At the hybrid DFT (HSE06) level, K2PdNiH6 [P-3m1] shows a cell volume V (Z = 1) of 139.1 Å³ and a volume per atom of 13.91 Å³.
According to DFT (r2SCAN), Hg6Cd3ZnS2Te8 [Cm] has a cell volume V of 1306 Å³ and a number of formula units Z of 2.